First-principles data

When rhombohedral HfTaCN in R3m, no. 160 is calculated with DFT (r2SCAN), the ρλ product along the least favorable axis is 14.3 ×10⁻¹⁶ Ω m².
When monoclinic Sb2Te3 in C2/m, no. 12 is calculated with r2SCAN+rVV10 shifted to the HSE06 gap, the calculated energy difference ΔE (absorption onset minus band gap) is 0.18 eV, the direct absorption onset at α = 10 μm⁻¹ is 1.17 eV, the linear absorption coefficient (direct transitions, 589 nm) is 87 per μm and the ideal solar cell efficiency η (thickness L = 0.5 μm, direct absorption) is 13.9 %.
When orthorhombic ScInTe3 in Cmc2_1, no. 36 (at 600 K) is calculated with r2SCAN+rVV10, the cubic-to-harmonic force ratio in percent at classical thermal displacements is 30, the four-phonon percentage of the total scattering rate of heat-carrying phonons is 19 and the Wigner coherence term as a percentage of total κL is 8.
We ran DFT (r2SCAN) on monoclinic Ga4Sn in C2/m, no. 12 and found that its elastic constant C44 is 15.5 GPa, its elastic constant C55 is 12.8 GPa, its elastic constant C66 is 12.2 GPa, its elastic constant C15 is -3.5 GPa, its elastic constant C25 is -8.5 GPa and its elastic constant C35 is -3.4 GPa.
When SrC2-II in C2/c is calculated with DFT (r2SCAN), the principal component of the electric field gradient at the strontium site is 2.91 ×10²¹ V/m², the asymmetry parameter η of the Sr EFG tensor is 0.02, the absolute value of eQV_zz/h at the strontium nucleus is 21.4 MHz, the position of the highest-frequency peak in the strontium NQR spectrum is 3.57 MHz, the principal component of the electric field gradient at the carbon site is -6.91 ×10²¹ V/m² and the asymmetry parameter η of the C EFG tensor is 0.01.
When the (100) surface of orthorhombic MgPtGe in Pnma, no. 62 is calculated with DFT (r2SCAN), the surface energy σ is 0.96 J m⁻².
When SrTiO3/K0.5Na0.5Nb0.5Sb0.5O3 on SrTiO3(001) is calculated with a dielectric-dependent hybrid+SOC, the VBO (SrTiO3 relative to K0.5Na0.5Nb0.5Sb0.5O3) is 0.763 eV, the calculated bandgap of SrTiO3 is 3.447 eV and the calculated bandgap of K0.5Na0.5Nb0.5Sb0.5O3 is 4.912 eV.
We ran hybrid DFT (HSE06) on F_i in melt-quenched amorphous La2Hf2O7 (remark: this method failed its lab check; a learned potential made the glass) and found that its standard deviation of the (0/-1) trap level above EV among sites is 0.10 eV.
When MnGeTeO6 in P312 (at 300 K) is calculated with r2SCAN+U, the phonon frequency below which 50% of the heat is carried for a grain size of 100 nm is 100 cm⁻¹ and the phonon frequency below which 90% of the heat is carried for a grain size of 100 nm is 302 cm⁻¹.
When cubic BaMg3 in Fm-3m, no. 225 is calculated with DFT (r2SCAN), the shortest Ba–Mg distance is 3.41 Å and the dNN(Mg–Mg) is 3.41 Å.
We ran MACE-MPA-0 (machine-learned potential) on tetragonal Pt2Ti3Al5 in P4/mmm, no. 123 and found that its lowest optical phonon frequency at Γ (imaginary shown as negative) is 46.79 cm⁻¹.
We ran r2SCAN+rVV10 on monoclinic NiSb2Se4 in C2/m, no. 12 and found that its E_above_hull is 18 meV atom⁻¹, its atomisation energy per atom is 3.34 eV per atom, its ρ_calc is 5.92 g/cm^3 and its E_form (SOC) is -0.292 eV per atom.
We ran r2SCAN+U on monoclinic TlCrMoF6 in C2/c, no. 15 and found that its conduction-band effective mass is 15.00 m₀.
We ran r2SCAN+rVV10 on monoclinic K2Cu2PuTe4 in C2/m, no. 12 and found that its principal component of the electric field gradient at the potassium site is -0.67 ×10²¹ V/m², its asymmetry parameter η of the K EFG tensor is 0.05, its absolute value of eQV_zz/h at the potassium nucleus is 0.971 MHz, its position of the highest-frequency peak in the potassium NQR spectrum is 0.485 MHz, its principal component of the electric field gradient at the copper site is -1.12 ×10²¹ V/m² and its asymmetry parameter η of the Cu EFG tensor is 0.84.
When Zr5Ru4Ag in P4/mmm is calculated with DFT (r2SCAN), the modulus of rigidity is 69.0 GPa, the modulus of elasticity is 182 GPa, the Poisson's ratio ν is 0.32, the ρ_calc is 8.98 g/cm^3, the incompressibility K is 167 GPa and the universal anisotropy is 0.26.
We ran DFT (r2SCAN) on monoclinic Cd2Zr3O8 in C2/m, no. 12 (-2.4% uniaxial strain along [001], other dimensions held) and found that its lowest optical phonon frequency at Γ (imaginary shown as negative) is 89.22 cm⁻¹, its ε∞ (isotropic average) is 4.151 and its directionally averaged long-wavelength refractive index is 2.038.
We ran DFT (r2SCAN) on Y2CoPtB in P4/mmm and found that its density of states N(E) averaged over approximately EF ± 0.2 eV is 0.593 states/eV per atom.
We ran DFT (r2SCAN) on trigonal Y2Pt4CdGa in P-3m1, no. 164 and found that its ρ_calc is 12.19 g/cm^3, its mean NN distance is 2.754 Å, its unit-cell parameter a is 4.457 Å, its unit-cell parameter c is 9.030 Å and its average distance from the Cd site to its 6 nearest neighbors is 2.720 Å.
When trigonal K2BaMnV2O8 in P-3m1, no. 164 (-1% biaxial strain in the (11-20) plane) is calculated with PBEsol+U, the largest single-site spin moment (m_max) is 4.559 μB.
We ran DFT (r2SCAN) on NiPdTe in Pnma and found that its plasma frequency ωp is 3.54 eV, its Fermi velocity vF (rms) is 3.98 ×10⁵ m/s, its product of resistivity and mean free path is 17.5 ×10⁻¹⁶ Ω m², its minimum unscreened plasma frequency is 3.08 eV, its Drude plasma energy (maximum over directions) is 4.29 eV and its product of resistivity and electron mean free path along the most favourable axis is 12.9 ×10⁻¹⁶ Ω m².
When tetragonal ScPd2Sb in I4/mmm, no. 139 is calculated with DFT (r2SCAN), the volume per atom is 17.7 Å³/atom.
We ran hybrid DFT (HSE06) on rhombohedral Pb3ZnS3Te in R3m, no. 160 and found that its lowest optical phonon frequency at Γ (imaginary shown as negative) is 33.71 cm⁻¹.
When B2NP in P-4m2 (-2% uniaxial strain along [001]) is calculated with r2SCAN+D4, the strain energy Es is 5.358 meV atom⁻¹ and the applied uniaxial stress (σ > 0 for tension) is -9.624 GPa.
We ran DFT (r2SCAN) on neutral V_Ge in tetragonal La3Ge6N11 in P4bm, no. 100 (site 4c at 0.38 0.88 0.06, Ge-rich) and found that its formation energy E_f is 4.78 eV.